{"compound": "NiAs-type VTe", "space_group": "P6₃/mmc", "method": "r²SCAN", "unit-cell volume [Å³]": 91.80, "number of atoms in the cell": 4}
{"compound": "intermetallic Ba₅RhAu₂", "space_group": "Pbam", "method": "r²SCAN", "conventional cell volume [Å³]": 596.5, "number of atoms in the cell": 16, "volume per atom [Å³]": 37.28}
{"compound": "intermetallic MgPtIn", "space_group": "F4̄3m", "method": "r²SCAN", "conventional cell volume [Å³]": 251.9, "number of formula units Z": 4}
{"compound": "intermetallic WCu", "space_group": "Cmme", "method": "SevenNet-l3i5 (machine-learned potential)", "volume of the conventional unit cell (Z = 4) [Å³]": 112.8}
{"compound": "Ga", "space_group": "Cmcm", "method": "MACE-MPA-0 (machine-learned potential)", "unit cell volume [Å³]": 76.29, "number of atoms in the cell": 4, "volume per atom [Å³]": 19.07}
{"compound": "InSc₂AlO₆ (indium scandium aluminum oxide)", "space_group": "Cm", "method": "MACE-MPA-0 (machine-learned potential)", "conventional cell volume [Å³]": 255.0, "number of atoms in the cell": 20}
{"compound": "Pt₃Bi₂S₂ (platinum bismuth sulfide)", "space_group": "I2₁3", "method": "r²SCAN", "conventional cell volume [Å³]": 613.2, "number of atoms in the cell": 28}
{"compound": "Fe₄RhAlSi₄ (iron rhodium aluminum silicide)", "space_group": "P4mm", "method": "r²SCAN", "unit cell volume [Å³]": 108.6, "number of atoms in the cell": 10, "volume per atom [Å³]": 10.86}
{"compound": "intermetallic SrMgAl₄", "space_group": "P6/mmm", "method": "PET-OMat-S (machine-learned potential)", "unit-cell volume (6 atoms) [Å³]": 136.5, "volume per atom [Å³]": 22.75}
{"compound": "Be₂Zn₂SeS₃", "space_group": "C2", "method": "BEEF-vdW", "volume of the unit cell [Å³]": 288.5, "number of atoms in the cell": 16}
{"compound": "intermetallic Cr₃Pd₂", "space_group": "Fmmm", "method": "HISS", "conventional cell volume (20 atoms) [Å³]": 254.8}
{"compound": "CdIn4Sn4", "space_group": "Cm", "method": "OFR2", "unit cell volume (Z = 2) [Å³]": 461.5}
{"compound": "HfNbC2", "space_group": "R-3m", "method": "r²SCAN", "cell volume (hexagonal axes, Z = 3) [Å³]": 141.7, "volume per atom [Å³]": 11.81}
{"compound": "intermetallic CuAg₃", "space_group": "Pm3̄m", "method": "PBEsol+SOC", "unit-cell volume [Å³]": 61.46, "number of formula units Z": 1, "volume per atom [Å³]": 15.36}
{"compound": "LiCo₂Si (lithium cobalt silicide)", "space_group": "Fm3̄m", "method": "SCAN", "volume of the conventional unit cell (16 atoms) [Å³]": 155.9, "volume per atom [Å³]": 9.744}
{"compound": "Ba3SrPd4Ag2", "space_group": "C2", "method": "GGA-PBEsol", "volume of the conventional unit cell [Å³]": 502.0, "number of formula units Z": 2, "volume per atom [Å³]": 25.10}
{"compound": "K3Li(SeO4)2", "space_group": "P-3m1", "method": "r²SCAN", "cell volume V [Å³]": 208.7, "number of formula units Z": 1, "volume per atom [Å³]": 14.91}
{"compound": "MgMn₂O(PO₄)₂", "space_group": "Pnma", "method": "r²SCAN+U", "unit cell volume (Z = 4) [Å³]": 640.1, "volume per atom [Å³]": 11.43}
{"compound": "TlO(OH)", "space_group": "Pnma", "method": "r²SCAN+rVV10", "cell volume V (Z = 4) [Å³]": 185.4}
{"compound": "YScAl2N4", "space_group": "P4/mmm", "method": "rVV10", "cell volume V (8 atoms) [Å³]": 91.51, "volume per atom [Å³]": 11.44}
{"compound": "C₁₄H₁₀N₂O₄PtS₄", "space_group": "P1̄", "method": "r²SCAN+rVV10", "unit cell volume (35 atoms) [Å³]": 393.4}
{"compound": "antifluorite K₂S", "method": "optB86b-vdW", "unit cell volume (Z = 4) [Å³]": 397.6}
{"compound": "Tm₃CoSi₂ (thulium cobalt silicide)", "space_group": "Pnma", "method": "r²SCAN", "cell volume V [Å³]": 493.0, "number of atoms in the cell": 24, "volume per atom [Å³]": 20.54}
{"compound": "LiCuSe (lithium copper selenide)", "space_group": "P4/nmm", "method": "HSE", "cell volume (6 atoms) [Å³]": 95.88}